Calculated properties

With r²SCAN+U, we obtain for Mn2PuO6 (Pnnm) a hole effective mass along the a axis of 0.30 mₑ, a hole effective mass along [010] of 1.3 mₑ and a hole effective mass along [001] of 6.1 mₑ.
With r²SCAN, we obtain for BiPtSe (P3m1) an average Bader charge of Bi of 0.78 e, an average Bader charge of Pt of -0.45 e and an average Bader charge of Se of -0.34 e.
With r²SCAN+rVV10, we obtain for a CaGa2As2(11-20)/AlGaAs2(100) [zincblende (110)] junction a separation work of 0.99 J/m², a shortest distance across the interface of 2.44 angstrom and an interface dipole barrier of -0.75 eV.
Calculations on HgInZrI6 (P312) with HSE yield a calculated Eg^dir of 0.56 eV and a calculated SOC-corrected band gap of 0.42 eV.
Calculations on Ho2Al (Pnma) with r²SCAN yield a real part of the dielectric function at 633 nm of -0.08 and an optical dielectric constant (imaginary part, 633 nm) of 18.
Calculations on V6CrRu (Pm-3) with r²SCAN yield a g(EF) of 0.85 per eV per atom.
Calculations on Hf2AuAl (Amm2) with r²SCAN yield an atomic volume of 19.3 Å^3/atom.
Calculations on O on N's site in Si2N2O (Cmc21) with HSE yield a metastable ε(0/+) − Ev of 4.67 eV, a metastable Ec − ε(0/+) of 1.94 eV, a metastable ε(-/0) − Ev of 4.44 eV, a metastable Ec − ε(-/0) of 2.17 eV, a metastable ε(2-/-) − Ev of 6.38 eV and a metastable Ec − ε(2-/-) of 0.22 eV.
Calculations on HgCd4O5 (C2/m) with r²SCAN yield a second-order elastic constant C46 of 7.2 GPa.
Calculations on Bi(0001)/NiSi(111) with r²SCAN+rVV10 yield an ideal work of separation (W_sep) of 0.98 J/m², a contact angle θ of 0 ° and an interfacial separation of 2.10 angstrom.
With MACE-MPA-0 (machine-learned potential), we obtain for BaMg3O4 (Pm-3m) a G_Hill of 52.65 GPa, a Hill Young's modulus EH of 133.8 GPa, a largest normal-mode wavenumber at the simulation cell's Brillouin-zone center of 536.5 cm⁻¹, a Voigt-Reuss-Hill Poisson ratio ν_VRH of 0.270, a longitudinal wave velocity of the polycrystalline aggregate of 6.488 km/s and a transverse elastic wave velocity in the polycrystal of 3.640 km/s.
With GGA-PBEsol, we obtain for CsTlK2I4 (P2/m) a conduction-band effective mass of 0.53 mₑ.